First-principles data

When a defect pair of interstitial H and a Sc monovacancy in cubic scandium sesquioxide is calculated with DFT-HSE06, the pairing energy (V_{Sc}[-] + H_{i}[+] -> (V_{Sc}–H_{i})[0], positive means attraction) is 1.68 eV, the pairing energy (V_{Sc}[3-] + H_{i}[+] -> (V_{Sc}–H_{i})[2-], positive means attraction) is 1.99 eV and the pairing energy (V_{Sc}[3-] + H_{i}[-] -> (V_{Sc}–H_{i})[4-], positive means attraction) is -0.74 eV.